First-principles data

Calculations on CdF$_{2}$H$_{4}$O$_{2}$ in C2/m with r2SCAN+rVV10 yield a mean distance from the Cd site to its 6 nearest neighbours of 2.253 Å.